According to DFT-r2SCAN, ZnCu2SiSe2S2 (space group Fmm2, No. 42) has a selenium 4p band centre (filled states only, valence band top at zero) of -3.85 eV, a number of 3p electrons per sulfur atom in filled states of 4.9 and a sulfur 3p band centre (filled states only, valence band top at zero) of -4.53 eV.
According to Stillinger-Weber (force field), ordered HgSe0.4Te0.6 (space group R3m, No. 160) has an atomic volume of 31.4 Å3/atom.
At the DFT-r2SCAN level, RePd2 (space group Cmcm) (on the lattice of ReNi2) shows a ⟨dNN⟩ of 2.526 Å and an average distance from the Pd site to its 12 nearest neighbors of 2.554 Å.
According to DFT-r2SCAN, Y2Co2Sn (space group Cmmm) has a slope of ln(magnetic moment) vs. ln(volume) of 0.88 and an incompressibility K of 81.0 GPa.
According to r2SCAN shifted to the HSE06 gap, delafossite-type CuNdO2 (remark: 4f levels left out) has a direct absorption onset at α = 1 μm⁻¹ of 3.85 eV, a calculated absorption threshold measured from the band-gap energy of 0.07 eV, a direct absorption onset at α = 10 μm⁻¹ of 4.00 eV, a direct absorption coefficient at 589 nm of 0.00 per μm and a photovoltaic efficiency limit of a 0.5 μm film from direct optical transitions of 0.2 %.
According to DFT-r2SCAN, Ni3Sc2B6 (space group Cmmm, No. 65) has a closest B–B contact distance of 1.67 Å, a first-neighbor distance r(Ni–B) of 2.06 Å and a first-neighbor distance r(Sc–B) of 2.63 Å.
At the HSE06 + SOC level, electron carriers in ScAgSrTe3 (space group P21/m, No. 11) shows a S at carrier concentration 1e+18 cm⁻³ and T = 900 K of -449 μV/K, a S at carrier concentration 1e+19 cm⁻³ and T = 900 K of -370 μV/K, a S at carrier concentration 1e+20 cm⁻³ and T = 900 K of -180 μV/K and a S at carrier concentration 1e+21 cm⁻³ and T = 900 K of -48 μV/K.
According to DFT-r2SCAN, rhombohedral perovskite NbKO3 has a NLO coefficient d_powder of 16.7 pm/V, a largest nonlinear optical coefficient d with fundamental and second harmonic polarised in the same direction of 21.5 pm/V and a Miller's rule coefficient Δ of 0.288 pm/V.